- Ba7Mn8V2O10F23 [Cmmm]: r²SCAN+U site moments (V) 0.14 μB